According to DFT (r2SCAN), monoclinic Na3Bi2ScS6 [C2/m] has a distance to the convex hull of 10 meV per atom, an atomization energy per atom of 3.71 eV atom⁻¹, a density of 4.42 g cm⁻³ and a ΔE_f with SOC of -1.187 eV atom⁻¹.
At the r²SCAN+rVV10 level, BaHfSe2S [P4/mmm] shows a distance to the convex hull of 73 meV per atom, an atomization energy per atom of 5.42 eV atom⁻¹, a density of 6.23 g cm⁻³ and a ΔE_f with SOC of -1.944 eV atom⁻¹.
At the r²SCAN+U level, trigonal NaMnNpBr6 [P-31c] shows a distance to the convex hull of 35 meV per atom and a density of 4.55 g cm⁻³.
At the r²SCAN+rVV10 level, triclinic C4H8N10O2 [P-1] shows a distance to the convex hull of 317 meV per atom, an atomization energy per atom of 4.38 eV atom⁻¹ and a density of 1.77 g cm⁻³.
According to r²SCAN+rVV10, cubic (NH4)2B12H12 [Fm-3] has a distance to the convex hull of 0.0 meV per atom, an atomization energy per atom of 4.15 eV atom⁻¹ and a density of 0.95 g cm⁻³.
At the r²SCAN+U level, triclinic CuMn(PO4)2 [P1] shows a distance to the convex hull of 70 meV per atom and a density of 3.74 g cm⁻³.
At the r²SCAN+rVV10 level, C38H20N4O2 [P-1] shows a distance to the convex hull of 250 meV per atom, an atomization energy per atom of 5.66 eV atom⁻¹ and a density of 1.51 g cm⁻³.
At the DFT (r2SCAN) level, monoclinic KGa(SeO4)2 [C2/m] shows a distance to the convex hull of 0.0 meV per atom, an atomization energy per atom of 3.85 eV atom⁻¹ and a density of 3.75 g cm⁻³.